DFT results

Crystal, Symmetry, Theory, Result
Na3BeCl5, Fm-3m, r2SCAN+rVV10, density 1.85 g/cm³; energy above competing phases 102 meV/atom; cohesive energy 3.45 eV/atom
K2Cu2TiS4, P42/nnm, PBE, density 3.12 g/cm³; energy above competing phases -70 meV/atom; cohesive energy 4.00 eV/atom
Na4CaBi2, R-3m, r2SCAN+rVV10, density 4.41 g/cm³; energy above competing phases 33 meV/atom; cohesive energy 2.30 eV/atom
MnCrGeO6, P42nm, r2SCAN+U, density 5.44 g/cm³; energy above competing phases 21 meV/atom